Computed values

## CaYNiF$_{7}$ (P2$_{1}$, monoclinic)
r²SCAN+U results
calculated band-gap energy: 5.16 eV

## B1 SrS
HSE06+D3 results
calculated band-gap energy: 3.35 eV
experiment: band gap 4.1 eV (298 K)

## TaRuRhGa (I$\bar{4}$m2, tetragonal), (100) face, 10.3 Å film
HSE06 hybrid DFT results
calculated band-gap energy: 0.00 eV

## Ga$_{3}$AlAsBi$_{3}$ (Pmm2, orthorhombic), on the lattice of Ga3AlPBi3
vdW-DF3-opt1 results
calculated band-gap energy: 0.00 eV

## In$_{3}$Ga$_{2}$AlAs$_{6}$ (P3m1, trigonal)
HSE06 hybrid DFT results
calculated band-gap energy: 0.74 eV

## ordered RbCu$_{3}$Sn$_{0.5}$Ge$_{0.5}$ (R3m, rhombohedral)
DFT-LDA results
calculated band-gap energy: 0.00 eV

## Na2Po (Fm-3m)
HSE06 hybrid DFT results
calculated band-gap energy: 1.99 eV

## Sr$_{3}$PdBi$_{2}$ (Pnma, orthorhombic)
r²SCAN+rVV10 results
calculated band-gap energy: 0.15 eV

## SrSi$_{7}$P$_{10}$ (P1, triclinic)
GW (G₀W₀@r²SCAN) results
calculated band-gap energy: 1.50 eV

## ordered Cs$_{0.5}$Rb$_{1.5}$Se (P$\bar{4}$m2, tetragonal), on the lattice of CsRb3S2
HSEsol results
calculated band-gap energy: 2.71 eV

## Cm(NO$_{3}$)(OH)$_{2}$ (P2$_{1}$, monoclinic)
HSE06 hybrid DFT results
calculated band-gap energy: 4.92 eV

## AgCrZrS$_{4}$ (Imma, orthorhombic)
r2SCAN meta-GGA results
calculated band-gap energy: 0.88 eV

## C$_{6}$H$_{18}$Cl$_{4}$P$_{2}$Si (P2$_{1}$/c, monoclinic), at 2 GPa
RS-DDH results
calculated band-gap energy: 7.02 eV

## CaGeN2 (Pna21)
HSE06 hybrid DFT results
calculated band-gap energy: 4.24 eV

## antiperovskite La$_{3}$InO, +1.5% uniaxial strain along [110]
HSE06 hybrid DFT results
calculated band-gap energy: 0.00 eV
experiment: unstrained La3InO (perovskite, Pm-3m): band gap 0 eV (a metal, no gap)

## La$_{5}$Pt$_{2}$N$_{2}$ (Ima2, orthorhombic)
r²SCAN+rVV10 results
calculated band-gap energy: 0.00 eV